DFT results

Al(111)/RbLuS2(10-14) | r²SCAN+rVV10 (remark: this method failed a lab check: work of separation) | work of separation W_sep: 0.57 J m⁻²
MgPd(110)/ZnSiO3(110) | r²SCAN+rVV10 (remark: this method failed a lab check: work of separation) | work of separation W_sep: 1.44 J m⁻²
NiSb2(110)/ZnSb2O6(101), lattice match 2 | r²SCAN+rVV10 (remark: this method failed a lab check: work of separation) | work of separation W_sep: 1.13 J m⁻²
Fd-3m ZnFe2O4(100) on Cmcm Sr3Sn2O7(100) | r²SCAN+rVV10 | work of separation W_sep: 1.93 J m⁻² | minimum distance across the interface d_min: 1.80 angstrom | interfacial dipole energy: 2.52 eV